Computed values

germanium-silicon-arsenic-sulfur glass (5 at.% Ge, 13 at.% Si, 29 at.% As and 53 at.% S) by r2SCAN+D3 (remark: a learned potential made the glass) → calculated gap without tail states 2.105 eV